At the r²SCAN+U+rVV10 level, BiCu3O2(SeO3)2Br in Pmmn shows a ΔEf of -0.98 eV/atom.
At the DFT (r2SCAN) level, the Sc-Co-Pt compound Sc₆Co₂Pt in Immm shows a ΔEf of -0.44 eV/atom.